Computed values

Task: estimate the r2SCAN+rVV10 result for ZnGeP2(101) on a CuAlSe2(101) substrate, lattice match 2.
Answer: reversible work per unit area to separate the interface into two free surfaces 1.13 J/m^2 and shortest interfacial contact distance 2.17 angstrom